Computed values

Formula, Space group, Functional, Result
CaSc₂O₄, #227, PET-MAD-S 1.6 (machine-learned potential), vL (polycrystal) 7.772 km/s; transverse sound velocity vt of the polycrystalline aggregate 3.945 km/s; Debye temperature from elastic constants 555.7 K
rhombohedral Ba₃Nb₂O₈(0001)/cubic CdF₂(111) junction, -, r²SCAN+rVV10, interface separation energy 0.63 J/m2; closest atomic contact across the interface 2.21 Å; interface dipole Δ -2.56 eV